DFT results

* monoclinic Al₂SeSBrCl (Pm), superlattice with a 1 + 1 repeat: HSE06+D3 mean distance from Cl to its nearest neighbour 2.077 Å, mean distance from Br to its nearest neighbour 2.231 Å